Calculated properties

Formula, Symmetry, Functional, Result
HfGaAl intermetallic, No. 65, r2SCAN, (ρλ)_max (worst transport axis) 28.7 ×10⁻¹⁶ Ω m²
HfRh4Zn2Ga, P4/mmm, r2SCAN, DOS at the Fermi level 0.20 per eV per atom
thallium scandium tin sulfide Tl2Sc2SnS6, No. 12, r2SCAN+rVV10, electron effective mass m* 0.64 m_e
La2ONBr, C2/m, r2SCAN, occupation n_5d per La atom 1.5; La 5d-band center vs. VBM (occupied states) -2.18 eV; occupation n_4f per La atom 0.2; La 4f-band center vs. VBM (occupied states) -1.36 eV; occupation n_2p per O atom 4.7; O 2p-band center vs. VBM (occupied states) -2.64 eV